tetragonal AgAl2Cu2 intermetallic (space group P4/m, tetragonal) by r2SCAN meta-GGA => density of states within about 0.4 eV of the Fermi level 0.191 states/eV per atom
tetragonal Mg2GdAg intermetallic (space group I4/mmm, tetragonal), under an applied pressure of 3 GPa by HSE06 hybrid DFT => density of states within about 0.4 eV of the Fermi level 0.377 states/eV per atom, largest spin moment on one atom 7.384 μB
monoclinic InGa4AsN3Sb (space group Cm, monoclinic) by r2SCAN meta-GGA => density of states within about 0.4 eV of the Fermi level 0.105 states/eV per atom, energy of mixing from InGa4As4Sb and InGa4N4Sb in the Cm structure 103.8 meV/atom
Nb3Ru6In2Ga (space group Immm) by optB88-vdW => density of states within about 0.4 eV of the Fermi level 0.233 states/eV per atom
rhombohedral Sc4Rh2PdZn intermetallic (space group R-3m, rhombohedral), neutral Rh-on-Pd antisite, cell size N_atoms = 32 by r2SCAN+SOC => density of states within about 0.4 eV of the Fermi level 0.534 states/eV per atom
Cr3Si-type Nb3Rh by vdW-DF2 => density of states within about 0.4 eV of the Fermi level 0.996 states/eV per atom
La6Bi3PSe2 (space group C2/m) by r2SCAN meta-GGA => density of states within about 0.4 eV of the Fermi level 0.377 states/eV per atom
orthorhombic hafnium cobalt silicide (HfCoSi) (space group Pnma, orthorhombic) by DFT-LDA => density of states within about 0.4 eV of the Fermi level 0.686 states/eV per atom
orthorhombic MgRuIrSn intermetallic (space group Imm2, orthorhombic) by HSE06 hybrid DFT => density of states within about 0.4 eV of the Fermi level 0.243 states/eV per atom
Cu2GeSe3 (space group P31m) by HSE06 hybrid DFT => density of states within about 0.4 eV of the Fermi level 0.274 states/eV per atom
monoclinic hafnium niobium titanium oxide (HfNb2TiO8) (space group C2, monoclinic), neutral O-site vacancy (next to 2 Nb and 1 Ti), cell size N_atoms = 36 by r2SCAN meta-GGA => density of states within about 0.4 eV of the Fermi level 0.212 states/eV per atom, spin polarisation near the Fermi level 56.64 %, largest spin moment on one atom 0.440 μB
rhombohedral nickel carbide (Ni3C) (space group R-3c, rhombohedral) by DFT-LDA => density of states within about 0.4 eV of the Fermi level 0.618 states/eV per atom
V5CrMn6 (space group Immm) by r2SCAN meta-GGA => density of states within about 0.4 eV of the Fermi level 0.570 states/eV per atom
rhombohedral hafnium zirconium germanide (HfZrGe2) (space group R-3m, rhombohedral), neutral Zr-site vacancy, cell size N_atoms = 28 by r2SCAN meta-GGA => density of states within about 0.4 eV of the Fermi level 0.334 states/eV per atom
monoclinic magnesium ruthenium phosphide (Mg2Ru2P) (space group C2/m, monoclinic), neutral O at an interstitial site, cell size N_atoms = 30 by DFT (PBEsol) => density of states within about 0.4 eV of the Fermi level 0.414 states/eV per atom
ZrTiSe4 (space group P2/m), Bi substituting for Se (next to 2 Ti and 1 Zr), 12.5% Bi by DFT-LDA => density of states within about 0.4 eV of the Fermi level 0.468 states/eV per atom